DFT results

| Formula | Symmetry | Theory | Remark | Magnetic moment per formula unit [μB] |
|---|---|---|---|---|
| RbZnSb3O6 | P3, no. 143 | DFT (r2SCAN) | - | 0.00 |
| Fe2PtNi5 | Pmm2, no. 25 | DFT (PBEsol) | another spin order may be lower | 9.34 |
| LiDyPb2 | P4/mmm, no. 123 | DFT (PBEsol) | 4f moments left out | 0.00 |
| Zr(SCN)2Cl2 | P-1, no. 2 | r2SCAN+D4 | - | 0.00 |
| iron orthovanadate (FeVO4) | P3121, no. 152 | r2SCAN+U | - | 0.00 |
| FeCoNiAu3 | Pm, no. 6 | hybrid DFT (HSE06) | another spin order may be lower | 6.42 |
| tungsten(IV) selenide (WSe2) | Pnma, no. 62 | DFT (r2SCAN) | - | 0.00 |
| SrAl2O(BO3)2 | R-3c, no. 167 | r2SCAN+rVV10 | - | 0.00 |
| UIr3B2 | P6/mmm | PBEsol+SOC | other calculations of this phase find no net moment | 1.57 |
| Pb2Mn2O5 | Pnma, no. 62 | r2SCAN+U | - | 0.00 |
| EuPd3B | Pm-3m, no. 221 | PBEsol+SOC | other calculations of this phase find no net moment | 6.64 |
| FeAlO4 | P21/c, no. 14 | DFT (r2SCAN) | not the ground state | 3.0 |
| RbNaPa2Se6 | P-31m, no. 162 | r2SCAN+rVV10 | - | 0.00 |
| CrFe2Ru | P4/mmm, no. 123 | DFT (r2SCAN) | - | 3.2 |
| Mg3AsN | P63/mmc, no. 194 | r2SCAN+rVV10 | - | 0.00 |
| Zr5Sn3S | P63/mcm | DFT (r2SCAN) | - | 0.00 |
| Mg2HfZr3N6 | C2/m, no. 12 | DFT (PBEsol) | - | 0.00 |
| SmFe10Si2 | Immm, no. 71 | DFT (r2SCAN) | 4f moments left out | 24.37 |
| NdPt | Pnma, no. 62 | DFT (r2SCAN) | 4f moments left out | 0.00 |
| Al3PSe3 | Cm, no. 8 | DFT (r2SCAN) | - | 0.00 |
| MgGe(BO3)2 | P-31c | DFT (r2SCAN) | - | 0.00 |
| UPd2Si2 | I4/mmm, no. 139 | DFT (r2SCAN) | - | 0.00 |
| RePtNiGa | F-43m, no. 216 | DFT (r2SCAN) | not the ground state | 1.84 |
| L12 MnNi3 | - | DFT (r2SCAN) | - | 5.6 |
| MgNiAs | Pnma, no. 62 | r2SCAN+rVV10 | - | 0.00 |
| MgHf4N5 | C2/m, no. 12 | DFT (r2SCAN) | - | 0.00 |
| nickelic oxide (Ni2O3) | R-3c, no. 167 | DFT (PBEsol) | - | 0.00 |
| Fe3Co2Ga | C2/m, no. 12 | v2-sregTM | another spin order may be lower | 11.04 |
| Sc3MgZr4Pt8 | Pm-3m, no. 221 | DFT (PBEsol) | - | 0.00 |
| galenobismutite (PbBi2S4) | - | r2SCAN+rVV10 | - | 0.00 |
| Sc5Ta2C4N3 | R-3m, no. 166 | DFT (r2SCAN) | - | 0.00 |
| CoNiP | Pnma, no. 62 | DFT (r2SCAN) | - | 0.00 |